Computed values

CuPt₂S₄ (P2/m), electrons by r²SCAN with spin–orbit coupling (remark: The undoped crystal's own electrons and holes change the coefficient by 10 μV/K or more up to 10¹⁹ per cm³ at 600 K and up to 10²⁰ at 900 K, and the second set's often at heavier doping and lower temperature too. Those values hang on the gap, and on giving electrons and holes the same relaxation time. r2SCAN usually makes a gap too narrow. HSE06 gives these bands a gap of 0.98 eV) => thermoelectric power (TEP) at 600 K with doping of 1e+18 per cubic centimetre -204 μV K⁻¹, thermoelectric power (TEP) at 600 K with doping of 1e+19 per cubic centimetre -369 μV K⁻¹, thermoelectric power (TEP) at 600 K with doping of 1e+20 per cubic centimetre -232 μV K⁻¹, thermoelectric power (TEP) at 600 K with doping of 1e+21 per cubic centimetre -101 μV K⁻¹
SmBi₂O₄I (P4/mmm), holes by r²SCAN with spin–orbit coupling => thermoelectric power (TEP) at 600 K with doping of 1e+18 per cubic centimetre 688 μV K⁻¹, thermoelectric power (TEP) at 600 K with doping of 1e+19 per cubic centimetre 489 μV K⁻¹, thermoelectric power (TEP) at 600 K with doping of 1e+20 per cubic centimetre 292 μV K⁻¹, thermoelectric power (TEP) at 600 K with doping of 1e+21 per cubic centimetre 112 μV K⁻¹
Sr₄GaTaO₈ (Cmmm), electrons by HSE06 with spin–orbit coupling => thermoelectric power (TEP) at 600 K with doping of 1e+18 per cubic centimetre -646 μV K⁻¹, thermoelectric power (TEP) at 600 K with doping of 1e+19 per cubic centimetre -449 μV K⁻¹, thermoelectric power (TEP) at 600 K with doping of 1e+20 per cubic centimetre -258 μV K⁻¹, thermoelectric power (TEP) at 600 K with doping of 1e+21 per cubic centimetre -113 μV K⁻¹
CuS₂F (C222₁), electrons by r²SCAN with spin–orbit coupling (remark: The undoped crystal's own electrons and holes change the coefficient by 10 μV/K or more up to 10²¹ per cm³ at 300 K, up to 10²¹ at 600 K and up to 10²¹ at 900 K, and the second set's often at heavier doping and lower temperature too. Those values hang on the overlap, and on giving electrons and holes the same relaxation time. r2SCAN can close a real gap. HSE06 gives these bands no gap) => thermoelectric power (TEP) at 600 K with doping of 1e+18 per cubic centimetre -8 μV K⁻¹, thermoelectric power (TEP) at 600 K with doping of 1e+19 per cubic centimetre -8 μV K⁻¹, thermoelectric power (TEP) at 600 K with doping of 1e+20 per cubic centimetre -9 μV K⁻¹, thermoelectric power (TEP) at 600 K with doping of 1e+21 per cubic centimetre -12 μV K⁻¹